Within r2SCAN, RuCaGe (P4/nmm, #129) is found to have a mean imaginary dielectric constant ε₂ due to interband transitions at wavelengths of 800 to 2500 nm of 21. GaZn2Y5 (I4/mcm, #140) was studied in r2SCAN, where its μ0M equals 0.022 T and its spin polarization at the Fermi level equals 7 %. Ga2Al3As5 (Imm2, #44) was studied in PET-MAD-S 1.6 (machine-learned potential), where its formation energy per atom equals -0.55 eV per atom. Ag3LiY2Ba2 (I4mm, #107) (-1% [001] uniaxial strain) was studied in r2SCAN, where its mean ε_trans equals 0.297 %.